At the r2SCAN level, Y2Cr3Ge (C2) shows a V/N of 20.0 Å³/atom.